Calculations on Al₁₆Ni₇Hf₆ (space group No. 225) with DFT-r2SCAN yield a conventional cell volume of 1706 Å³ and a number of formula units Z of 4.